Calculated properties

* L10 MnPd (space group P4/mmm), +0.5% biaxial strain in the (001) plane: HSE06 DOS within ~0.4 eV of E_F 0.242 states/eV per atom, maximum zone-centre phonon frequency ω_max of the modelled cell 207.0 1/cm, highest spin magnetic moment among all atomic sites 4.522 μ_B, elastic strain energy 0.289 meV atom⁻¹, direction-averaged in-plane stress σ_ip (positive for tension) 0.685 GPa; vs experiment: unstrained MnPd (CuAuI type, P4/mmm): ordered moment 4.4 μB (for Mn, 298 K, neutron diffraction)
* Cl6CrCu2 (space group P-1, #2): r2SCAN+U+rVV10 cell volume per atom 20.5 Å^3/atom
* FeMn3O14Sr6 (space group Amm2, #38): HSE06 max abs(m) in Fe atomic spheres 3.46 μ_B, max abs(m) in Mn atomic spheres 2.79 μ_B
* AsBaOSn (space group P63mc, #186): r2SCAN+rVV10 magnitude of e²qQ/h at the O site 4.54 MHz, highest-frequency O NQR line 1.36 MHz
* Ca2IO5 (space group C2, #5): SevenNet-0 (machine-learned potential) lowest q = 0 optical phonon frequency ν_opt (minus sign if imaginary) 126.3 1/cm
* palladium tetrachloride (space group C2/c, #15): r2SCAN with spin–orbit coupling spin-orbit-induced spin splitting in the valence band 0.00 meV, spin-splitting parameter α of the valence band 0.00 eV Å, spin splitting of the conduction band 0.00 meV, spin-splitting coefficient α_CB 0.00 eV Å
* C5NbZr4 (space group I4/mmm, #139): r2SCAN average net Bader charge per Zr atom 2.00 e, average net Bader charge per Nb atom 1.88 e, average net Bader charge per C atom -1.97 e
* CaLa2Sb2 (space group P4/mbm): r2SCAN+rVV10 mean imaginary part of the interband dielectric function from 800 to 2500 nm 14